- tetragonal CoNi3 (I4/mmm): PET-OMat-S (machine-learned potential) unit cell volume (8 atoms) 86.19 Å³
- 4H-stannic sulfide: rev-vdW-DF2 unit cell volume 138.4 Å³, number of atoms in the cell 6
- orthorhombic Ba6SrMg2Ca3 (Imm2): PBEsol unit cell volume (24 atoms) 1064 Å³
- orthorhombic Y4IrCu3 (Pmm2): r2SCAN unit cell volume (Z = 1) 172.2 Å³, volume per atom 21.52 Å³
- rhombohedral Li2Lu2Pd2PbSi (R3m): PBEsol unit cell volume (hexagonal axes, 24 atoms) 408.5 Å³
- monoclinic In5P3As2 (C2): GFN1-xTB (tight binding) unit cell volume 542.1 Å³, number of formula units Z 2
- rhombohedral TlLaTe2 (R-3m): r2SCAN+rVV10 unit cell volume (hexagonal axes, Z = 3) 448.1 Å³
- AlN (aluminium nitride): LDA unit cell volume (Z = 2) 40.58 Å³
- tetragonal BiThTe (P4/nmm): r2SCAN unit cell volume 189.4 Å³, number of atoms in the cell 6
- trigonal CdSnSeO6 (P312): SevenNet-l3i5 (machine-learned potential) unit cell volume 115.3 Å³, number of formula units Z 1
- TiNbMoCu (F-43m): r2SCAN+SOC unit cell volume (Z = 4) 248.3 Å³
- monoclinic Li4ZnMnO6 (C2): r2SCAN+U unit cell volume (24 atoms) 204.5 Å³
- rhombohedral Ta2RuAl3 (R-3m): LDA unit cell volume (hexagonal axes) 266.9 Å³, number of formula units Z 3
- tetragonal Zn4ZrN2As2 (P4/mmm): PBEsol unit cell volume (Z = 1) 135.9 Å³
- HfCoGe2Si2 (R3m): PET-MAD-S 1.6 (machine-learned potential) unit cell volume (hexagonal axes, Z = 3) 290.1 Å³
- rock-salt aluminium antimonide: r2SCAN+rVV10 unit cell volume 186.1 Å³, number of atoms in the cell 8